Calculated properties

Au7In2SnBi2 (C2/m) was studied in DFT (r2SCAN), where its energy above hull equals 106 meV/atom, its cohesive energy equals 3.07 eV/atom, its states at Fermi level equals 0.38 per eV per atom, its unenhanced Sommerfeld coefficient equals 10.6 mJ/(mol K²), its density equals 12.79 g/cm³ and its formation energy with spin-orbit coupling equals -0.009 eV/atom.

NiPt6Ru (#12) was studied in DFT (r2SCAN), where its energy above hull equals 36 meV/atom, its cohesive energy equals 5.66 eV/atom, its states at Fermi level equals 1.07 per eV per atom, its unenhanced Sommerfeld coefficient equals 20.16 mJ/(mol K²), its density equals 18.79 g/cm³ and its formation energy with spin-orbit coupling equals -0.021 eV/atom.

Within DFT (r2SCAN), As8Fe3Rh (#10) is found to have an energy above hull of 18 meV/atom, a cohesive energy of 3.76 eV/atom, a states at Fermi level of 0.21 per eV per atom, an unenhanced Sommerfeld coefficient of 6.0 mJ/(mol K²) and a density of 7.62 g/cm³.

Within DFT (r2SCAN), Co2PdTa (#123) is found to have an energy above hull of 87 meV/atom, a cohesive energy of 5.52 eV/atom, a states at Fermi level of 0.25 per eV per atom, an unenhanced Sommerfeld coefficient of 2.32 mJ/(mol K²), a density of 12.97 g/cm³ and a formation energy with spin-orbit coupling of -0.147 eV/atom.

AlGa2NiPt2Ti3 (#38) was studied in DFT (r2SCAN), where its energy above hull equals 0.0 meV/atom, its cohesive energy equals 5.20 eV/atom, its states at Fermi level equals 0.23 per eV per atom, its unenhanced Sommerfeld coefficient equals 4.77 mJ/(mol K²), its density equals 9.39 g/cm³ and its formation energy with spin-orbit coupling equals -0.825 eV/atom.

Within DFT (r2SCAN), TaNb2Mn8Al (P3m1) is found to have an energy above hull of 31 meV/atom, a cohesive energy of 4.27 eV/atom, a states at Fermi level of 0.67 per eV per atom, an unenhanced Sommerfeld coefficient of 19.0 mJ/(mol K²), a density of 8.16 g/cm³ and a formation energy with spin-orbit coupling of -0.087 eV/atom.

Within DFT (r2SCAN), AgPd3S4 (P42/m) is found to have an energy above hull of 23 meV/atom, a cohesive energy of 3.73 eV/atom, a states at Fermi level of 0.27 per eV per atom, an unenhanced Sommerfeld coefficient of 5.12 mJ/(mol K²) and a density of 6.30 g/cm³.

Within DFT (r2SCAN), Au6Ba2MgSi (#166) is found to have an energy above hull of 85 meV/atom, a cohesive energy of 3.69 eV/atom, a states at Fermi level of 0.38 per eV per atom, an unenhanced Sommerfeld coefficient of 8.9 mJ/(mol K²), a density of 10.24 g/cm³ and a formation energy with spin-orbit coupling of -0.590 eV/atom.